Calculated properties

zeta-Ta4C3 in R-3m
functional: GGA-PBEsol
volume of the unit cell (hexagonal axes): 255.1 Å³
number of formula units Z: 3

RbMoS2 in P21/m
functional: r²SCANh
cell volume (8 atoms): 182.8 Å³

Sc7C2Sb3 in Cmmm
functional: r2SCAN meta-GGA
volume of the unit cell (Z = 2): 467.8 Å³
volume per atom: 19.49 Å³

SrLaC<sub>4</sub> in I4<sub>1</sub>/amd
functional: revTPSS
cell volume (24 atoms): 422.6 Å³